Computed values

- cubic Fe$_3$CoN$_4$ (#215), ε$_{biax}$ = +1% in the (001) plane: LAK calculated band gap 0.00 eV
- Mg3HgS4 (P-43m): HSE calculated band gap 2.98 eV